Computed values

Within MACE-MPA-0 (machine-learned potential), Si2CGe (Pmn2_1) is found to have a cell volume of 117.8 Å³ and a number of formula units Z of 2.